## CsCdYF6 (P312), on the lattice of RbCdYF6
optB88-vdW results
computed energy band gap: 5.0 eV

## V2NiRh9 (P4/mmm)
DFT-r2SCAN results
largest sphere-integrated spin magnetisation: 0.70 μB

## MgYAu₂ (P6₃/mmc, #194)
PET-OMAD-S (machine-learned potential) results
bulk modulus: 94 GPa

## C₂₀H₁₆Cl₂O₄S₂ (P1̄, #2)
r²SCAN+rVV10 shifted to the HSE06 gap results
n at 589 nm along the indicatrix axis 41° from the crystallographic c axis: 1.73
refractive index at 589 nm in a direction 38° from the a axis: 1.93
refractive index at 589 nm for light polarized at 27° to b: 2.00

## strontium gallate (SrGa₂O₄) (P2₁/c, #14), conduction-band electrons
r²SCAN + SOC results
thermopower S with 1e+18 carriers/cm³ at 300 K: -368 μV/K
thermopower S with 1e+19 carriers/cm³ at 300 K: -181 μV/K
thermopower S with 1e+20 carriers/cm³ at 300 K: -53 μV/K

## KLiBeF₄ (P6₃, #173), hole carriers
r²SCAN + SOC results
remark: The holes are so heavy that they may hop rather than move in bands, which the calculation assumes
(S²σ/τ)_max at T = 300 K: 11 ×10¹⁰ W/(m K² s)
(S²σ/τ)_max at T = 600 K: 9.9 ×10¹⁰ W/(m K² s)

## scandium(III) selenide (Sc₂Se₃) (Fddd, #70), scandium-site magnesium (MgSc), Wyckoff position 16g (0.12, 0.12, 0.38), chemical potential limit giving the lowest defect formation energy
r²SCAN with HSE06 band edges results
formation energy (E_F = E_g/2): 0.19 eV

## HgCd₂O₃ (Imm2, #44), hole carriers
r²SCAN + SOC results
remark: The undoped crystal's own electrons and holes change the coefficient by 10 μV/K or more up to 10²⁰ per cm³ at 300 K, up to 10²⁰ at 600 K and up to 10²¹ at 900 K, and the second set's often at heavier doping and lower temperature too. Those values, of which some even have their sign reversed, hang on the gap, and on giving electrons and holes the same relaxation time. r2SCAN usually makes a gap too narrow. HSE06 gives these bands a gap of 0.29 eV
thermopower S with 1e+18 carriers/cm³ at 900 K: -53 μV/K
thermopower S with 1e+19 carriers/cm³ at 900 K: -47 μV/K
thermopower S with 1e+20 carriers/cm³ at 900 K: 16 μV/K
thermopower S with 1e+21 carriers/cm³ at 900 K: 190 μV/K